Crystal; Space group; Case; Method; Thermoelectric power from AMSET for 10¹⁹ electrons/cm³ at 300 K [μV K⁻¹]; Maximum n-type power factor at 300 K (AMSET) [μW/(cm K²)]; n-type PF_max at 300 K (AMSET, best axis) [μW/(cm K²)]; n-type power factor anisotropy at 300 K (AMSET, best-axis peak over worst-axis value at the same doping); zT_max (n-type, 300 K, assumed κ_lat)
triclinic LaIr4Sn2GeSb9; P1; temperature: 300, bands: hse06, carriers: electrons, doping: 19; AMSET without the carriers' screening of phonons (r2SCAN's bands fitted to HSE06's, with spin-orbit coupling); -349; 30.3; 40.1; 2.6; 0.50